{"compound": "AlVO4", "space_group": "C2/m", "method": "r²SCAN+U, of the electrons alone, at long wavelengths", "birefringence": 0.291, "refractive index": 2.170}
{"compound": "cubic LiAlGe(110)/trigonal SrMg₂Bi₂(0001) junction", "method": "r²SCAN+rVV10 with HSE06 band edges", "conduction offset (film less substrate) [eV]": -0.38}